Q: What does r2SCAN meta-GGA give for orthorhombic CeCo₅P₃ (Pnma, #62)?
A: The volume is 12 A^3/atom.

Task: estimate the r2SCAN meta-GGA result for Li6AgBr8 (Fm-3m).
Answer: volume 22 A^3/atom